First-principles data

## TlAgMnCl4 [P2_1/m, No. 11]
r²SCAN + spin-orbit coupling results
MAE density: 0.023 MJ/m³
magnetic anisotropy energy (MAE): 0.026 meV per magnetic atom

## Hg8Cd3TaTe8S4 [Cm]
r²SCAN+rVV10 results
E_form: -0.23 eV atom⁻¹

## wurtzite GaAs
r2SCAN meta-GGA results
average on-site harmonic force constant for gallium: 151 N/m
average on-site harmonic force constant for arsenic: 180 N/m

## Te4S [C2, No. 5]
derived from AMSET without the carriers' screening of phonons (r²SCAN's bands fitted to HSE06's, with spin-orbit coupling), and from the phonons' Boltzmann equation (r²SCAN+rVV10) results
maximum n-type thermoelectric figure of merit at 300 K using the computed κL: 0.30

## K2(OH)Br [P2_1/m, No. 11], V_{Br} defect, in the growth regime where the defect forms most readily
r²SCAN with HSE06 band edges results
formation energy E_f of the defect with charge +1 for a Fermi level at the top of the valence band: -3.60 eV
formation energy E_f of the defect with charge 0 for a Fermi level at the top of the valence band: 0.35 eV
formation energy E_f of the defect with charge -1 for a Fermi level at the top of the valence band: 5.56 eV

## monoclinic GeP
r²SCAN+rVV10 results
E_above_hull: 0.0 meV atom⁻¹
cohesive energy (E_coh): 3.82 eV atom⁻¹
mass per unit volume: 4.02 g/cm3
experiment: GeP (tetragonal high-pressure phase (distorted NaCl), quenched, I4mm): density 4.9 g/cm³ (X-ray density)

## Ba3Bi2MnO9 [P-3m1, No. 164]
r²SCAN+U results
total DOS at the Fermi energy calculated with SOC: 0.07 per eV per atom

## Ni2ZrSi [P6_3/mmc, No. 194]
r2SCAN meta-GGA results
shear modulus μ: 95.5 GPa
E-modulus: 245 GPa
Poisson coefficient: 0.28
mass per unit volume: 7.16 g/cm3
modulus of hydrostatic compression: 186 GPa
Ranganathan–Ostoja-Starzewski anisotropy index: 0.03

## CoNi2PtN [P4/mmm]
r2SCAN meta-GGA results
shear modulus μ: 90.0 GPa
E-modulus: 240 GPa
Poisson coefficient: 0.33
mass per unit volume: 11.8 g/cm3
modulus of hydrostatic compression: 237 GPa
Ranganathan–Ostoja-Starzewski anisotropy index: 0.24

## Be2HgZn3S6 [C2, No. 5]
PET-MAD-S 1.6+D3(BJ) (machine-learned potential) results
volume: 18.2 Å^3/atom

## Sr3Ga8 [Immm]
r2SCAN meta-GGA results
CIE 1976 lightness: 78
CIELAB a*: 3
b*: 1
chroma (C*ab): 3

## corundum-type Mg4Nb2O9, Mg_{i} defect, in the growth regime where the defect forms most readily
r²SCAN with HSE06 band edges results
remark: further charges may be stable
formation energy E_f of the defect with charge +2 for a Fermi level at the top of the valence band: -5.86 eV
formation energy E_f of the defect with charge +1 for a Fermi level at the top of the valence band: -1.65 eV
formation energy E_f of the defect with charge 0 for a Fermi level at the top of the valence band: 2.74 eV

## LiTlMn2Cl6 [C2/c]
r²SCAN+U+rVV10 results
calculated VBM–CBM gap: 4.34 eV

## CuBe2 [Fd-3m]
r2SCAN meta-GGA results
imaginary part of the interband dielectric function at 0.5 eV: 40
imaginary part of the interband dielectric function at 0.75 eV: 31
imaginary part of the interband dielectric function at 1 eV: 24
imaginary part of the interband dielectric function at 1.25 eV: 19
imaginary part of the interband dielectric function at 1.5 eV: 17
imaginary part of the interband dielectric function at 2 eV: 12

## TaNbV2O6 [R3]
r²SCAN+U results
bulk-to-shear modulus ratio: 2.57
speed of longitudinal sound waves: 6.28 km/s
speed of sound (transverse waves): 3.18 km/s
Debye sound velocity vD: 3.57 km/s
TD: 473 K
theoretical minimum κL: 1.4 W/(m·K)

## amorphous Zn0.9Hf0.1O1.1 on 4H-SiC
r2SCAN meta-GGA results
remark: a learned potential made the glass
volumetric mass density of the gate dielectric: 5.945 g/cm3
optical dielectric constant of the insulator: 4.163

## Ca2NiCoSi4O12 [C2, No. 5]
r²SCAN+U shifted to the HSE06 gap results
refractive index n for 589 nm light polarised at 33° to the c axis: 1.72
RI at 589 nm (along b): 1.74
n(589 nm) at 49° from the a axis: 1.76

## C2H3CuClN [P2_1/m, No. 11]
DFT-LDA results
E_form: -0.14 eV atom⁻¹

## CaAs2O6 [P63/mcm]
r2SCAN meta-GGA results
electron mass m* in the basal (ab) plane: 0.48 m₀
electron effective mass along [001]: 0.64 m₀

## FeIn3Ti2O10 [P2_1, No. 4]
r²SCAN+U results
principal component of the electric field gradient at the iron site: 2.79 ×10²¹ V/m²
iron electric field gradient (EFG) asymmetry parameter: 0.99

## CsLiCrO4 [F-43m, No. 216]
r2SCAN meta-GGA results
E_form: -2.17 eV atom⁻¹

## GeH3SCl3 [Cm, No. 8]
r²SCAN+rVV10 results
E_above_hull: 26 meV atom⁻¹
cohesive energy (E_coh): 2.85 eV atom⁻¹
mass per unit volume: 2.26 g/cm3

## Fe4RhAl5 [Pmmm, No. 47]
r2SCAN meta-GGA results
intraband plasma frequency: 2.24 eV
rms Fermi velocity ⟨v_F²⟩^(1/2): 2.85 ×10⁵ m/s
ρ·λ: 31.9 ×10⁻¹⁶ Ω m²
lowest free-carrier plasma energy: 1.88 eV
ħω_p (max): 2.83 eV
ρ0λ along the best axis: 21.5 ×10⁻¹⁶ Ω m²

## olivine Mn2GeS4
r2SCAN meta-GGA results
conduction-band density-of-states effective mass: 2.5 m₀
effective density of states for electrons at T = 300 K: 9.8e+19 cm⁻³
splitting between the lowest CB and the next like-spin CB: 0.10 eV
hole effective mass: 1.1 m₀
mh* (DOS): 1.9 m₀
effective density of states in the valence band at 300 K: 6.7e+19 cm⁻³